First-principles data

[r²SCAN+rVV10] BaSrMgAs2 (Cmc21): rms atomic displacement of barium per Cartesian direction at 298 K = 0.105 Å, rms atomic displacement of strontium per Cartesian direction at 298 K = 0.109 Å, rms atomic displacement of magnesium per Cartesian direction at 298 K = 0.109 Å, rms atomic displacement of arsenic per Cartesian direction at 298 K = 0.099 Å
[r²SCAN+rVV10] Ba2P2Se6 (No. 14): rms atomic displacement of barium per Cartesian direction at 298 K = 0.130 Å, rms atomic displacement of phosphorus per Cartesian direction at 298 K = 0.109 Å, rms atomic displacement of selenium per Cartesian direction at 298 K = 0.128 Å
[r²SCAN+U] ilmenite-type MnGeO3 (No. 148): rms atomic displacement of manganese per Cartesian direction at 298 K = 0.077 Å, rms atomic displacement of germanium per Cartesian direction at 298 K = 0.059 Å, rms atomic displacement of oxygen per Cartesian direction at 298 K = 0.072 Å
[r²SCAN+rVV10] 3R-TaSe2: rms atomic displacement of tantalum per Cartesian direction at 298 K = 0.081 Å, rms atomic displacement of selenium per Cartesian direction at 298 K = 0.084 Å